## 2H-YCuO2 in P63/mmc, -3% biaxial strain in the (0001) plane
vdW-DF-cx results
remark: doubtful
hole effective mass (harmonic mean over directions): 6.719 m₀

## monoclinic MnS6F2 in C2/m, #12, ferromagnetic
BEEF-vdW results
max. atomic spin moment m_s: 4.513 μB

## triclinic Ag3Zn2Al2 in P-1, #2
DFT (r2SCAN) results
formation energy per atom: -0.01 eV atom⁻¹

## CdSb in R-3m
r2SCAN+D4 results
calculated density: 5.92 g cm⁻³
signed distance to the hull of all other phases (positive above): 92 meV atom⁻¹
DOS at the Fermi level: 0.20 per eV per atom
expt.: CdSb (orthorhombic, Pbca): density = 6.92 g/cm³

## triclinic Nb4Rh5Ir in P-1, #2
DFT (r2SCAN) results
CIELAB lightness L*: 82
colour parameter a*: 0.00
CIELAB b*: 0.00
CIELAB chroma C*: 0.00

## orthorhombic HfZrGe2 in Pmc21, #26
hybrid DFT (HSE06) results
calculated band gap: 0.00 eV

## tetragonal LaZn4Si3 in P4/mmm, #123
r2SCAN+SOC results
volume: 17.9 Å3/atom

## (110) tetragonal SnGe3 surface in I-42d, #122, 8.3 Å film with H-terminated surfaces
hybrid DFT (HSE06) results
calculated E_g^dir: 1.696 eV